Calculated properties

DFT (r2SCAN) predicts that Pb2CdSnTe4 [R3m, no. 160] has a unit cell volume (hexagonal axes, 24 atoms) of 779.1 Å³.

DFT (r2SCAN) predicts that AuCu4 [Immm] has a volume of the conventional unit cell of 127.5 Å³ and a number of formula units Z of 2.